Calculated properties

- CrFe2Al (space group P4/mmm), (110) surface, 3.9 Å film: DFT (PBEsol) (remark: doubtful) density of states within about 0.2 eV of the Fermi energy 1.033 states/eV per atom, spin polarization around the Fermi energy -31.26 %, largest atomic spin magnetic moment 1.445 μB
- rhombohedral LiIrBi2O6 (space group R3): DFT (PBEsol) density of states within about 0.2 eV of the Fermi energy 0.458 states/eV per atom
- Ni3In2Bi (space group P-6m2): HSE06 hybrid DFT (remark: doubtful) density of states within about 0.2 eV of the Fermi energy 0.245 states/eV per atom
- Mo2Ru3Cu2Rh (space group Amm2): r²SCAN+SOC density of states within about 0.2 eV of the Fermi energy 0.679 states/eV per atom
- tetragonal SrPdAlSi2 (space group I-4m2): HSE06 hybrid DFT density of states within about 0.2 eV of the Fermi energy 0.198 states/eV per atom
- trigonal Hf2VS2Se4 (space group P-3m1), +0.8% uniaxial strain along [0001]: r²SCAN+D3(BJ) density of states within about 0.2 eV of the Fermi energy 0.235 states/eV per atom, spin polarization around the Fermi energy 77.72 %, largest atomic spin magnetic moment 1.417 μB, ΔE vs. the undeformed cell 0.127 meV/atom, tension-positive uniaxial stress 0.257 GPa
- tetragonal ordered Ba2LaAl0.5In0.5O (space group I4/mmm): DFT (PBEsol) density of states within about 0.2 eV of the Fermi energy 0.806 states/eV per atom, Hill-averaged shear modulus GH 23.89 GPa, E_VRH 60.97 GPa, elastic stiffness c11 61.09 GPa, elastic stiffness c12 30.43 GPa, elastic stiffness c13 36.82 GPa
- Ta2SiC (space group P63/mmc), on the lattice of Zr2SiC: DFT (PBEsol) density of states within about 0.2 eV of the Fermi energy 0.412 states/eV per atom
- ω-Nb (space group P6/mmm), +1.5% uniaxial strain along [1-100]: HSE06 hybrid DFT density of states within about 0.2 eV of the Fermi energy 0.851 states/eV per atom, ⟨vF⟩ 5.391 10⁵ m/s, ΔE vs. the undeformed cell 2.730 meV/atom, tension-positive uniaxial stress 3.121 GPa
- monoclinic AgCuZn4 (space group C2/m), -1.5% biaxial strain in the (100) plane: DFT (PBEsol) density of states within about 0.2 eV of the Fermi energy 0.210 states/eV per atom, ΔE vs. the undeformed cell 3.220 meV/atom, mean in-plane normal stress in the tension-positive convention -2.473 GPa
- B19 TiPd (space group Pmma): r2SCAN meta-GGA density of states within about 0.2 eV of the Fermi energy 1.031 states/eV per atom, ⟨vF⟩ 3.209 10⁵ m/s
- monoclinic ordered WNbSi1.5Ge0.5 (space group Pm): HISS density of states within about 0.2 eV of the Fermi energy 0.323 states/eV per atom
- tetragonal NbMoCu6 (space group P4/mmm), on the lattice of NbMoAl6: DFT-LDA density of states within about 0.2 eV of the Fermi energy 1.304 states/eV per atom, spin polarization around the Fermi energy 10.33 %, largest atomic spin magnetic moment 0.728 μB
- tetragonal SrMgAg (space group P4/nmm), on the lattice of SrMgZn: DFT-LDA density of states within about 0.2 eV of the Fermi energy 0.631 states/eV per atom
- tetragonal CdPdPtGe2 (space group I-4m2): HSE12 density of states within about 0.2 eV of the Fermi energy 0.268 states/eV per atom
- Ruddlesden-Popper Ba2RuO4: PBEsol+SOC density of states within about 0.2 eV of the Fermi energy 0.551 states/eV per atom